DFT results

At the r²SCAN level, Ta2Te3 (space group C2/m) shows an electron-phonon interaction constant λel-ph of 0.49, a relative contribution of the three lowest phonon branches to λ of 23 %, a superconducting transition temperature of 0.56 K, an anisotropic Tc of 0.68 K, a McMillan Tc of 0.66 K and a Tc (Allen-Dynes) of 0.67 K.

According to r²SCAN, L12 TiPt3 (space group Pm-3m) has an electron-phonon interaction constant λel-ph of 0.10, a relative contribution of the three lowest phonon branches to λ of 30 %, a superconducting transition temperature of 0.00 K, an anisotropic Tc of 0.00 K, a renormalized Sommerfeld coefficient γ0(1 + λep) of 2.7 mJ/(K² mol of formula units) and a density of states at the Fermi level for both spins of 0.26 per eV per atom.

According to GGA-PBEsol, Co4Fe3Mn (space group Im-3m) has a minority-spin electron-phonon coupling constant λ of 0.23 and a transport e-ph coupling strength of minority-spin electrons of 0.26.

At the r²SCAN level, ZnRh2Mo (space group P4/mmm) shows an electron-phonon interaction constant λel-ph of 0.50, a relative contribution of the three lowest phonon branches to λ of 53 %, a superconducting transition temperature of 1.3 K, an anisotropic Tc of 2.6 K, a McMillan Tc of 1.4 K and a Tc (Allen-Dynes) of 1.4 K.

According to PBEsol+SOC, L12 Al3Hf (space group Pm-3m) has an electron-phonon interaction constant λel-ph of 0.36, a relative contribution of the three lowest phonon branches to λ of 46 %, a superconducting transition temperature of 0.16 K, an anisotropic Tc of 0.19 K, a McMillan Tc of 0.19 K and a Tc (Allen-Dynes) of 0.19 K.

At the r²SCAN level, cubic Laves phase Al2Dy shows an electron-phonon interaction constant λel-ph of 0.49, a relative contribution of the three lowest phonon branches to λ of 24 %, a superconducting transition temperature neglecting 4f magnetic moments of 1.3 K, a superconducting critical temperature Tc in anisotropic theory with 4f magnetism ignored of 1.5 K, a McMillan superconducting critical temperature in the absence of 4f moments of 1.5 K and a Tc (Allen-Dynes, no 4f moments) of 1.6 K.

At the r²SCAN level, Y6S5 (space group C2/m) shows an electron-phonon interaction constant λel-ph of 0.39, a relative contribution of the three lowest phonon branches to λ of 14 %, a superconducting transition temperature of 0.23 K, an anisotropic Tc of 0.26 K, a McMillan Tc of 0.26 K and a Tc (Allen-Dynes) of 0.27 K.

At the PBEsol+SOC level, ThAu2 (space group P6/mmm) shows an electron-phonon interaction constant λel-ph of 0.37, a relative contribution of the three lowest phonon branches to λ of 43 %, a superconducting transition temperature of 0.00 K, an anisotropic Tc of 0.00 K, a renormalized Sommerfeld coefficient γ0(1 + λep) of 5.0 mJ/(K² mol of formula units) and a density of states at the Fermi level for both spins of 0.51 per eV per atom.

According to PBEsol+SOC, Sn2Cu2Sr (space group C2/m) has an electron-phonon interaction constant λel-ph of 0.36, a relative contribution of the three lowest phonon branches to λ of 39 %, a superconducting transition temperature of 0.00 K, an anisotropic Tc of 0.00 K, a renormalized Sommerfeld coefficient γ0(1 + λep) of 6.1 mJ/(K² mol of formula units) and a density of states at the Fermi level for both spins of 0.38 per eV per atom.

At the r²SCAN level, In2PtBa (space group Cmcm) shows an electron-phonon interaction constant λel-ph of 0.36, a relative contribution of the three lowest phonon branches to λ of 27 %, a superconducting transition temperature of 0.00 K, an anisotropic Tc of 0.00 K, a renormalized Sommerfeld coefficient γ0(1 + λep) of 5.2 mJ/(K² mol of formula units) and a density of states at the Fermi level for both spins of 0.40 per eV per atom.

At the r²SCAN level, Hf5Ge3 (space group P63/mcm) shows an electron-phonon interaction constant λel-ph of 0.28, a relative contribution of the three lowest phonon branches to λ of 8 %, a superconducting transition temperature of 0.00 K, an anisotropic Tc of 0.00 K, a renormalized Sommerfeld coefficient γ0(1 + λep) of 8.4 mJ/(K² mol of formula units) and a density of states at the Fermi level for both spins of 0.35 per eV per atom.

Measurements on Nb2CS2 (Tm2S2C type) find a superconducting temperature of 7.6 K. According to r²SCAN, 1T-Nb2CS2 has an electron-phonon interaction constant λel-ph of 0.88, a relative contribution of the three lowest phonon branches to λ of 69 %, a superconducting transition temperature of 8.6 K, an anisotropic Tc of 8.6 K, a McMillan Tc of 9.4 K and a Tc (Allen-Dynes) of 10 K.

According to PBEsol+SOC, PtYAs (space group P63/mmc) has an electron-phonon interaction constant λel-ph of 0.36, a relative contribution of the three lowest phonon branches to λ of 43 %, a superconducting transition temperature of 0.00 K, an anisotropic Tc of 0.11 K, a renormalized Sommerfeld coefficient γ0(1 + λep) of 2.2 mJ/(K² mol of formula units) and a density of states at the Fermi level for both spins of 0.23 per eV per atom.

According to r²SCAN, PdCoP (space group P4/nmm) has an electron-phonon interaction constant λel-ph of 0.13, a relative contribution of the three lowest phonon branches to λ of 32 %, a superconducting transition temperature of 0.00 K, an anisotropic Tc of 0.00 K, a renormalized Sommerfeld coefficient γ0(1 + λep) of 1.8 mJ/(K² mol of formula units) and a density of states at the Fermi level for both spins of 0.22 per eV per atom.

At the r²SCAN level, Ti5C4O (space group R-3m) shows an electron-phonon interaction constant λel-ph of 1.08, a relative contribution of the three lowest phonon branches to λ of 27 %, a superconducting transition temperature of 27 K, an anisotropic Tc of 26 K, a McMillan Tc of 27 K and a Tc (Allen-Dynes) of 29 K.

At the r²SCAN level, Ru7W (space group P-6m2) shows an electron-phonon interaction constant λel-ph of 0.53, a relative contribution of the three lowest phonon branches to λ of 9 %, a superconducting transition temperature of 2.3 K, an anisotropic Tc of 2.5 K, a McMillan Tc of 2.5 K and a Tc (Allen-Dynes) of 2.6 K.

According to GGA-PBEsol, eta carbide (Fe2C) has a minority-spin electron-phonon coupling constant λ of 0.76 and a transport e-ph coupling strength of minority-spin electrons of 0.83.

Experimentally, GaPt (P213) has a superconducting temperature of 1.74 K (B20). According to PBEsol+SOC, GaPt (space group P213) has an electron-phonon interaction constant λel-ph of 0.22, a relative contribution of the three lowest phonon branches to λ of 23 %, a superconducting transition temperature of 0.00 K, an anisotropic Tc of 0.00 K, a renormalized Sommerfeld coefficient γ0(1 + λep) of 1.2 mJ/(K² mol of formula units) and a density of states at the Fermi level for both spins of 0.21 per eV per atom.

According to r²SCAN, CuZrSi2 (space group P4/nmm) has an electron-phonon interaction constant λel-ph of 0.38, a relative contribution of the three lowest phonon branches to λ of 12 %, a superconducting transition temperature of 0.30 K, an anisotropic Tc of 0.34 K, a McMillan Tc of 0.35 K and a Tc (Allen-Dynes) of 0.35 K.

According to r²SCAN, Ag2SrGe2 (space group I4/mmm) has an electron-phonon interaction constant λel-ph of 0.34, a relative contribution of the three lowest phonon branches to λ of 29 %, a superconducting transition temperature of 0.00 K, an anisotropic Tc of 0.00 K, a renormalized Sommerfeld coefficient γ0(1 + λep) of 4.7 mJ/(K² mol of formula units) and a density of states at the Fermi level for both spins of 0.30 per eV per atom.

At the r²SCAN level, Pr3Ni4Ge4 (space group Immm) shows an electron-phonon interaction constant λel-ph of 0.65, a relative contribution of the three lowest phonon branches to λ of 22 %, a superconducting transition temperature neglecting 4f magnetic moments of 2.7 K, a superconducting critical temperature Tc in anisotropic theory with 4f magnetism ignored of 3.2 K, a McMillan superconducting critical temperature in the absence of 4f moments of 3.0 K and a Tc (Allen-Dynes, no 4f moments) of 3.1 K.

At the PBEsol+SOC level, ZrTi3Sb2P2 (space group P3m1) shows an electron-phonon interaction constant λel-ph of 0.13, a relative contribution of the three lowest phonon branches to λ of 14 %, a superconducting transition temperature of 0.00 K, an anisotropic Tc of 0.00 K, a renormalized Sommerfeld coefficient γ0(1 + λep) of 6.5 mJ/(K² mol of formula units) and a density of states at the Fermi level for both spins of 0.30 per eV per atom.

At the GGA-PBEsol level, Fe3Co4Al (space group P4/mmm) shows a minority-spin electron-phonon coupling constant λ of 0.29 and a transport e-ph coupling strength of minority-spin electrons of 0.33.

According to r²SCAN, SrPdIn4 (space group Cmcm) has an electron-phonon interaction constant λel-ph of 0.43, a relative contribution of the three lowest phonon branches to λ of 17 %, a superconducting transition temperature of 0.27 K, an anisotropic Tc of 0.29 K, a McMillan Tc of 0.31 K and a Tc (Allen-Dynes) of 0.31 K.

According to r²SCAN, Nb5Al2C3 (space group R-3m) has an electron-phonon interaction constant λel-ph of 0.35, a relative contribution of the three lowest phonon branches to λ of 20 %, a superconducting transition temperature of 0.18 K, an anisotropic Tc of 0.77 K, a McMillan Tc of 0.21 K and a Tc (Allen-Dynes) of 0.22 K.

According to PBEsol+SOC, Sn2Ru (space group I4/mcm) has an electron-phonon interaction constant λel-ph of 0.60, a relative contribution of the three lowest phonon branches to λ of 50 %, a superconducting transition temperature of 1.8 K, an anisotropic Tc of 2.3 K, a McMillan Tc of 2.0 K and a Tc (Allen-Dynes) of 2.1 K.

At the r²SCAN level, Ga4Ca (space group C2/m) shows an electron-phonon interaction constant λel-ph of 0.37, a relative contribution of the three lowest phonon branches to λ of 45 %, a superconducting transition temperature of 0.00 K, an anisotropic Tc of 0.12 K, a renormalized Sommerfeld coefficient γ0(1 + λep) of 2.4 mJ/(K² mol of formula units) and a density of states at the Fermi level for both spins of 0.15 per eV per atom.

At the PBEsol+SOC level, Al3Ta5C (space group P63/mcm) shows an electron-phonon interaction constant λel-ph of 0.35, a relative contribution of the three lowest phonon branches to λ of 12 %, a superconducting transition temperature of 0.00 K, an anisotropic Tc of 0.13 K, a renormalized Sommerfeld coefficient γ0(1 + λep) of 11 mJ/(K² mol of formula units) and a density of states at the Fermi level for both spins of 0.38 per eV per atom.

At the r²SCAN level, MgDy (space group Pm-3m) shows an electron-phonon interaction constant λel-ph of 0.52, a relative contribution of the three lowest phonon branches to λ of 68 %, a superconducting transition temperature neglecting 4f magnetic moments of 0.86 K, a superconducting critical temperature Tc in anisotropic theory with 4f magnetism ignored of 0.99 K, a McMillan superconducting critical temperature in the absence of 4f moments of 1.1 K and a Tc (Allen-Dynes, no 4f moments) of 1.1 K.

At the r²SCAN level, Ti3N (space group P6322) shows an electron-phonon interaction constant λel-ph of 0.24, a relative contribution of the three lowest phonon branches to λ of 37 %, a superconducting transition temperature of 0.00 K, an anisotropic Tc of 0.00 K, a renormalized Sommerfeld coefficient γ0(1 + λep) of 3.7 mJ/(K² mol of formula units) and a density of states at the Fermi level for both spins of 0.32 per eV per atom.

At the r²SCAN level, Ta4C3 (space group R3m) shows an electron-phonon interaction constant λel-ph of 0.29, a relative contribution of the three lowest phonon branches to λ of 20 %, a superconducting transition temperature of 0.00 K, an anisotropic Tc of 0.00 K, a renormalized Sommerfeld coefficient γ0(1 + λep) of 3.8 mJ/(K² mol of formula units) and a density of states at the Fermi level for both spins of 0.18 per eV per atom.

According to GGA-PBEsol, Ir5Mn3 (space group Cmmm) has a minority-spin electron-phonon coupling constant λ of 0.27 and a transport e-ph coupling strength of minority-spin electrons of 0.28.